TlErSe2 (R-3m) was studied in r2SCAN+rVV10 (remark: 4f levels left out), where its distance to the convex hull equals 0.0 meV atom⁻¹, its ρ equals 7.88 g/cc and its formation enthalpy with spin-orbit coupling equals -1.566 eV per atom. In experiments on TlErSe2 (monoclinic), the density is 7.56 g/cm³ (X-ray). Within DFT-r2SCAN, PrOBr (P4/nmm) (remark: 4f levels left out) is found to have a distance to the convex hull of 0.0 meV atom⁻¹ and a ρ of 6.06 g/cc.